Crystal	Space group	Functional	Hydrostatic bulk modulus [GPa]
Zn2Ge2AsP3	C2	r2SCAN	80.6